Computed values

Calculations on the NbP (001) (I4₁md)/BiVO₄ (010) (Pbcn) interface with r2SCAN+rVV10 yield a d_min (film–substrate) of 2.07 Å.

With HSE, we obtain for Cu₂GaCl₆ (copper gallium chloride) in P1̄ a largest sphere-integrated Cu moment magnitude of 0.45 Bohr magnetons.

With r²SCAN, we obtain for BaAg2Zn5 in Immm a N(E_F) of 0.47 per eV per atom.

With r2SCAN with HSE06 band edges, we obtain for Cl on the O site in Mg₂Ge₃O₈ in C2/m (most favourable growth environment for this defect, position 4i, (x, y, z) = (0.39, 0, 0.6)) (remark: further charges may be stable) a defect formation energy ΔH_D,q (q = +1, E_F = E_V) of -1.35 eV and a defect formation energy ΔH_D,q (q = -1, E_F = E_V) of 8.93 eV.

Calculations on Y₂AgAuO₄ (yttrium silver gold oxide) in P6̄m2 with r²SCAN (remark: signs depend on the cell's orientation) yield a piezoelectric constant e22 of 0.07 C/m2.

With HSE06 + SOC, we obtain for p-type conduction in Tl₂BeF₄ (thallium beryllium fluoride) in Pnma (remark: The holes are so heavy that they may hop rather than move in bands, which the calculation assumes) a Seebeck coefficient at 900 K and a carrier concentration of 1e+18 cm⁻³ of 838 μV/K, a Seebeck coefficient at 900 K and a carrier concentration of 1e+19 cm⁻³ of 640 μV/K, a Seebeck coefficient at 900 K and a carrier concentration of 1e+20 cm⁻³ of 442 μV/K and a Seebeck coefficient at 900 K and a carrier concentration of 1e+21 cm⁻³ of 243 μV/K.

Calculations on Y₂In₃PuTe₆ (yttrium indium plutonium telluride) in C2/m with HSE yield a calculated direct gap E_g^dir of 0.57 eV.

Calculations on Sr3Ag in P4/mmm with r²SCAN yield a Bader volume averaged over Sr sites of 40.2 Å³ and a Bader volume averaged over Ag sites of 47.5 Å³.

Calculations on ordered K₀.₅Na₂.₅Bi in P3m1 with r2SCAN+rVV10 yield a formation enthalpy of -0.49 eV/atom.

With r²SCAN, we obtain for Nb₂FePdSn₂ intermetallic in I4̄2d a highest linear electro-optical (Pockels) coefficient of 3.10 pm/V, a (n³r)_max of 377 pm/V and a largest n³r divided by the dielectric constant along the field of 9.23 pm/V.

Calculations on BiInSb₂S₆ in Cm with PET-OMat-S+D3(BJ) (machine-learned potential) yield a frequency of the lowest Γ-point optical mode (negative values denote imaginary frequencies) of 49.34 cm-1.

Calculations on Y2SbO2 in I4/mmm with r²SCAN yield a B_0 of 80 GPa.